Ca$_{2}$Os$_{3}$B$_{5}$ in C2, No. 5 was studied in r2SCAN, where its Ca 3d partial density of states at the Fermi level per eV per Ca atom equals 0.30, its Os 5d partial density of states at the Fermi level per eV per Os atom equals 0.47 and its B 2p partial density of states at the Fermi level per eV per B atom equals 0.16. Within r2SCAN, CaYMg$_{2}$ in Fm-3m, No. 225 is found to have a Ca 3d partial density of states at the Fermi level per eV per Ca atom of 0.59 and an Y 4d partial density of states at the Fermi level per eV per Y atom of 1.44. La$_{2}$Pd$_{3}$PtSn$_{4}$ in P-4m2, No. 115 was studied in r2SCAN, where its La 5d partial density of states at the Fermi level per eV per La atom equals 0.86, its La 4f partial density of states at the Fermi level per eV per La atom equals 0.10, its Pd 4d partial density of states at the Fermi level per eV per Pd atom equals 0.25, its Pt 5d partial density of states at the Fermi level per eV per Pt atom equals 0.39, its Sn 5s partial density of states at the Fermi level per eV per Sn atom equals 0.053 and its Sn 5p partial density of states at the Fermi level per eV per Sn atom equals 0.45. Cr$_{3}$Ni in Pm-3n, No. 223 was studied in r2SCAN, where its Cr 3d partial density of states at the Fermi level per eV per Cr atom equals 0.60 and its Ni 3d partial density of states at the Fermi level per eV per Ni atom equals 0.43. Within r2SCAN, YCoNi in Imma is found to have an Y 4d partial density of states at the Fermi level per eV per Y atom of 0.40, a Co 3d partial density of states at the Fermi level per eV per Co atom of 0.79 and a Ni 3d partial density of states at the Fermi level per eV per Ni atom of 0.58. Within r2SCAN, La$_{5}$Bi in Cmmm, No. 65 is found to have a La 5d partial density of states at the Fermi level per eV per La atom of 1.11, a La 4f partial density of states at the Fermi level per eV per La atom of 0.13, a Bi 6s partial density of states at the Fermi level per eV per Bi atom of 0.035 and a Bi 6p partial density of states at the Fermi level per eV per Bi atom of 0.24. Within r2SCAN, CaRh$_{2}$Ga$_{9}$ in P6/mmm, No. 191 is found to have a Ca 3d partial density of states at the Fermi level per eV per Ca atom of 0.21, a Rh 4d partial density of states at the Fermi level per eV per Rh atom of 0.28, a Ga 4s partial density of states at the Fermi level per eV per Ga atom of 0.055 and a Ga 4p partial density of states at the Fermi level per eV per Ga atom of 0.13. Within r2SCAN, CaFe$_{2}$In$_{9}$ in P6/mmm, No. 191 is found to have a Ca 3d partial density of states at the Fermi level per eV per Ca atom of 0.16, a Fe 3d partial density of states at the Fermi level per eV per Fe atom of 0.79, an In 5s partial density of states at the Fermi level per eV per In atom of 0.045 and an In 5p partial density of states at the Fermi level per eV per In atom of 0.19. Within r2SCAN+U, TiNbO$_{4}$ in Cmmm, No. 65 is found to have a Ti 3d partial density of states at the Fermi level per eV per Ti atom of 0.53, a Nb 4d partial density of states at the Fermi level per eV per Nb atom of 0.72 and an O 2p partial density of states at the Fermi level per eV per O atom of 0.056. Within r2SCAN, UCrB4 in Pbam, #55 is found to have a U 6d partial density of states at the Fermi level per eV per U atom of 0.16, a U 5f partial density of states at the Fermi level per eV per U atom of 1.41, a Cr 3d partial density of states at the Fermi level per eV per Cr atom of 0.70 and a B 2p partial density of states at the Fermi level per eV per B atom of 0.057. Within r2SCAN, Nb$_{10}$Ga$_{6}$N in P-31m, No. 162 is found to have a Nb 4d partial density of states at the Fermi level per eV per Nb atom of 0.55, a Ga 4s partial density of states at the Fermi level per eV per Ga atom of 0.010, a Ga 4p partial density of states at the Fermi level per eV per Ga atom of 0.093 and a N 2p partial density of states at the Fermi level per eV per N atom of 0.017. LaCuPF in P4/nmm, No. 129 was studied in r2SCAN, where its La 5d partial density of states at the Fermi level per eV per La atom equals 0.039, its La 4f partial density of states at the Fermi level per eV per La atom equals 0.019, its Cu 3d partial density of states at the Fermi level per eV per Cu atom equals 0.034, its P 3p partial density of states at the Fermi level per eV per P atom equals 0.068 and its F 2p partial density of states at the Fermi level per eV per F atom equals 0.001. Within r2SCAN, LaScCu2Ge2 in P-3m1, #164 is found to have a La 5d partial density of states at the Fermi level per eV per La atom of 0.64, a La 4f partial density of states at the Fermi level per eV per La atom of 0.033, a Sc 3d partial density of states at the Fermi level per eV per Sc atom of 0.56, a Cu 3d partial density of states at the Fermi level per eV per Cu atom of 0.098, a Ge 4s partial density of states at the Fermi level per eV per Ge atom of 0.007 and a Ge 4p partial density of states at the Fermi level per eV per Ge atom of 0.15. Within r2SCAN, BaIn$_{6}$Sn in P4/mmm, No. 123 is found to have a Ba 5d partial density of states at the Fermi level per eV per Ba atom of 0.31, an In 5s partial density of states at the Fermi level per eV per In atom of 0.087, an In 5p partial density of states at the Fermi level per eV per In atom of 0.30, a Sn 5s partial density of states at the Fermi level per eV per Sn atom of 0.067 and a Sn 5p partial density of states at the Fermi level per eV per Sn atom of 0.32. Within r2SCAN, PtSnSb in P2/m is found to have a Pt 5d partial density of states at the Fermi level per eV per Pt atom of 0.14, a Sn 5s partial density of states at the Fermi level per eV per Sn atom of 0.039, a Sn 5p partial density of states at the Fermi level per eV per Sn atom of 0.72, a Sb 5s partial density of states at the Fermi level per eV per Sb atom of 0.035 and a Sb 5p partial density of states at the Fermi level per eV per Sb atom of 0.35. Within r2SCAN, MgPt$_{4}$Zn$_{2}$Ge in P4/mmm, No. 123 is found to have a Pt 5d partial density of states at the Fermi level per eV per Pt atom of 0.20, a Zn 3d partial density of states at the Fermi level per eV per Zn atom of 0.006, a Ge 4s partial density of states at the Fermi level per eV per Ge atom of 0.074 and a Ge 4p partial density of states at the Fermi level per eV per Ge atom of 0.35. CePt2Al2 in P4/nmm was studied in r2SCAN, where its Ce 5d partial density of states at the Fermi level per eV per Ce atom equals 0.85, its Ce 4f partial density of states at the Fermi level per eV per Ce atom equals 0.81, its Pt 5d partial density of states at the Fermi level per eV per Pt atom equals 0.37 and its Al 3p partial density of states at the Fermi level per eV per Al atom equals 0.54. Within r2SCAN, Ti$_{2}$RuS$_{4}$ in C2/m, No. 12 is found to have a Ti 3d partial density of states at the Fermi level per eV per Ti atom of 1.12, a Ru 4d partial density of states at the Fermi level per eV per Ru atom of 0.79 and a S 3p partial density of states at the Fermi level per eV per S atom of 0.13. Ag$_{13}$Al$_{5}$ in Pm, No. 6 was studied in r2SCAN, where its Ag 4d partial density of states at the Fermi level per eV per Ag atom equals 0.042 and its Al 3p partial density of states at the Fermi level per eV per Al atom equals 0.35. ZrNb2Tc3 in P4/mmm was studied in r2SCAN, where its Zr 4d partial density of states at the Fermi level per eV per Zr atom equals 0.22, its Nb 4d partial density of states at the Fermi level per eV per Nb atom equals 0.23 and its Tc 4d partial density of states at the Fermi level per eV per Tc atom equals 0.41. Sn$_{4}$As$_{2}$P in I-42m, No. 121 was studied in r2SCAN+rVV10, where its Sn 5s partial density of states at the Fermi level per eV per Sn atom equals 0.18, its Sn 5p partial density of states at the Fermi level per eV per Sn atom equals 0.32, its As 4s partial density of states at the Fermi level per eV per As atom equals 0.031, its As 4p partial density of states at the Fermi level per eV per As atom equals 0.62 and its P 3p partial density of states at the Fermi level per eV per P atom equals 0.27. Within r2SCAN, YScZr2As4 in P2/m is found to have an Y 4d partial density of states at the Fermi level per eV per Y atom of 0.34, a Sc 3d partial density of states at the Fermi level per eV per Sc atom of 0.48, a Zr 4d partial density of states at the Fermi level per eV per Zr atom of 1.01, an As 4s partial density of states at the Fermi level per eV per As atom of 0.006 and an As 4p partial density of states at the Fermi level per eV per As atom of 0.12. La$_{6}$In$_{2}$Ge in P-62m, No. 189 was studied in r2SCAN, where its La 5d partial density of states at the Fermi level per eV per La atom equals 0.74, its La 4f partial density of states at the Fermi level per eV per La atom equals 0.073, its In 5s partial density of states at the Fermi level per eV per In atom equals 0.023, its In 5p partial density of states at the Fermi level per eV per In atom equals 0.45, its Ge 4s partial density of states at the Fermi level per eV per Ge atom equals 0.023 and its Ge 4p partial density of states at the Fermi level per eV per Ge atom equals 0.18. Within r2SCAN, MoRh$_{3}$Ga$_{2}$ in P4/mmm, No. 123 is found to have a Mo 4d partial density of states at the Fermi level per eV per Mo atom of 1.03, a Rh 4d partial density of states at the Fermi level per eV per Rh atom of 0.49, a Ga 4s partial density of states at the Fermi level per eV per Ga atom of 0.024 and a Ga 4p partial density of states at the Fermi level per eV per Ga atom of 0.11. Within r2SCAN, La$_{2}$Zn$_{2}$In in Cmmm, No. 65 is found to have a La 5d partial density of states at the Fermi level per eV per La atom of 1.41, a La 4f partial density of states at the Fermi level per eV per La atom of 0.13, a Zn 3d partial density of states at the Fermi level per eV per Zn atom of 0.016, an In 5s partial density of states at the Fermi level per eV per In atom of 0.037 and an In 5p partial density of states at the Fermi level per eV per In atom of 0.59. ScCoNiIn in F-43m, No. 216 was studied in r2SCAN, where its Sc 3d partial density of states at the Fermi level per eV per Sc atom equals 0.45, its Co 3d partial density of states at the Fermi level per eV per Co atom equals 0.24, its Ni 3d partial density of states at the Fermi level per eV per Ni atom equals 0.34, its In 5s partial density of states at the Fermi level per eV per In atom equals 0.023 and its In 5p partial density of states at the Fermi level per eV per In atom equals 0.26. Within r2SCAN, Ba2SrGe2 in C2/c is found to have a Ba 5d partial density of states at the Fermi level per eV per Ba atom of 0.052, a Sr 4d partial density of states at the Fermi level per eV per Sr atom of 0.062, a Ge 4s partial density of states at the Fermi level per eV per Ge atom of 0.004 and a Ge 4p partial density of states at the Fermi level per eV per Ge atom of 0.075. Within r2SCAN, V$_{3}$Ru$_{2}$Ga$_{2}$ in R-3m, No. 166 is found to have a V 3d partial density of states at the Fermi level per eV per V atom of 0.41, a Ru 4d partial density of states at the Fermi level per eV per Ru atom of 0.26, a Ga 4s partial density of states at the Fermi level per eV per Ga atom of 0.009 and a Ga 4p partial density of states at the Fermi level per eV per Ga atom of 0.055. SrV$_{2}$SbO$_{8}$ in C2/m, No. 12 was studied in r2SCAN+U, where its Sr 4d partial density of states at the Fermi level per eV per Sr atom equals 0.018, its V 3d partial density of states at the Fermi level per eV per V atom equals 0.57, its Sb 5s partial density of states at the Fermi level per eV per Sb atom equals 0.57, its Sb 5p partial density of states at the Fermi level per eV per Sb atom equals 0.015 and its O 2p partial density of states at the Fermi level per eV per O atom equals 0.081. Within r2SCAN, TaW$_{3}$B$_{4}$ in Pmm2, No. 25 is found to have a Ta 5d partial density of states at the Fermi level per eV per Ta atom of 0.48, a W 5d partial density of states at the Fermi level per eV per W atom of 0.53 and a B 2p partial density of states at the Fermi level per eV per B atom of 0.081. Within r2SCAN, LaMn$_{2}$Al$_{2}$C in P4/mmm, No. 123 is found to have a La 5d partial density of states at the Fermi level per eV per La atom of 0.53, a La 4f partial density of states at the Fermi level per eV per La atom of 0.063, a Mn 3d partial density of states at the Fermi level per eV per Mn atom of 0.46, an Al 3p partial density of states at the Fermi level per eV per Al atom of 0.18 and a C 2p partial density of states at the Fermi level per eV per C atom of 0.18. Within r2SCAN+U, CoCr$_{3}$(PO$_{4}$)$_{6}$ in P1, No. 1 is found to have a Co 3d partial density of states at the Fermi level per eV per Co atom of 0.12, a Cr 3d partial density of states at the Fermi level per eV per Cr atom of 0.67, a P 3p partial density of states at the Fermi level per eV per P atom of 0.009 and an O 2p partial density of states at the Fermi level per eV per O atom of 0.24.